DFT results

We ran r2SCAN+rVV10 with HSE06 band edges on V on Mg's site in MgZnSe2 in Cm (site 2a at 0.25 0 0.74, in the growth that favours it most) and found that its formation energy at the VBM for charge state +3 is -0.03 eV, its formation energy at the VBM for charge state +2 is -0.46 eV, its formation energy at the VBM for charge state +1 is -0.48 eV, its formation energy at the VBM for charge state 0 is 1.25 eV and its formation energy at the VBM for charge state -1 is 4.61 eV.

When Ca₂Ag₉Sn in R-3m is calculated with DFT-r2SCAN, the principal EFG component V_zz at the Ca site is -0.01 ×10²¹ V/m², the principal EFG component V_zz at the Sn site is -8.57 ×10²¹ V/m² and the Sn quadrupolar asymmetry parameter η_Q is 0.00.